First-principles data

orthorhombic TlAlCl6 [No. 18] was studied in r2SCAN+rVV10, where its unit-cell volume (16 atoms) equals 464.6 Å³ and its volume per atom equals 29.04 Å³.